DFT results

According to MACE-MPA-0 (machine-learned potential), intermetallic Ni$_{2}$Ga (space group Cmmm) has a cell volume (6 atoms) of 72.01 Å³ and a volume per atom of 12.00 Å³.
At the r²SCAN level, the cesium strontium antimonide CsSrSb (space group P4/nmm) shows a unit-cell volume of 290.6 Å³, a number of atoms in the cell of 6 and a volume per atom of 48.43 Å³.
At the PBEsol level, the strontium calcium zinc chloride SrCaZn$_{2}$Cl$_{8}$ (space group I$\bar{4}$) shows a unit cell volume of 567.2 Å³ and a number of atoms in the cell of 24.
At the SevenNet-0 (machine-learned potential) level, the barium calcium tantalum selenide Ba$_{2}$CaTaSe$_{6}$ (space group C2/m) shows a unit cell volume of 605.0 Å³ and a number of atoms in the cell of 20.
At the r²SCAN level, YZrN2 (space group R-3m) shows a volume of the conventional unit cell (hexagonal axes, 12 atoms) of 157.8 Å³ and a volume per atom of 13.15 Å³.
At the PBEsol level, MgZrZn2 (space group Amm2) shows a conventional cell volume (Z = 2) of 140.6 Å³.
According to MACE-MPA-0 (machine-learned potential), the magnesium silver bismuth antimonide Mg$_{4}$Ag$_{4}$BiSb$_{3}$ (space group I4mm) has a volume of the unit cell of 547.4 Å³, a number of atoms in the cell of 24 and a volume per atom of 22.81 Å³.
According to r²SCAN, Sn$_{2}$Pb$_{2}$S$_{3}$Te (space group Cm) has a cell volume of 448.4 Å³ and a number of atoms in the cell of 16.
According to MACE-MPA-0 (machine-learned potential), ZrSiTe (space group P4/nmm) has a volume of the unit cell of 143.0 Å³ and a number of atoms in the cell of 6.
According to r²SCAN, intermetallic MoRe$_{3}$Os$_{4}$ (space group P$\bar{6}$m2) has a conventional cell volume (Z = 1) of 115.4 Å³.
According to MACE-MPA-0 (machine-learned potential), the sodium lanthanum hafnium sulfide NaLaHf$_{2}$S$_{6}$ (space group Amm2) has a unit cell volume of 490.8 Å³, a number of formula units Z of 2 and a volume per atom of 24.54 Å³.
According to MACE-MPA-0 (machine-learned potential), TiSiO$_{4}$ (space group C2) has a unit cell volume of 442.1 Å³, a number of formula units Z of 4 and a volume per atom of 18.42 Å³.